First-principles data

monoclinic C₈H₄N₂S₂ [No. 14]
functional: r2SCAN+rVV10
energy above hull: 226 meV/atom
cohesive energy: 5.34 eV/atom
density: 1.75 g/cm³

monoclinic SrPaBr₆ [No. 15]
functional: r2SCAN+rVV10
energy above hull: 29 meV/atom
cohesive energy: 4.15 eV/atom
density: 4.34 g/cm³
formation energy with spin-orbit coupling: -1.931 eV/atom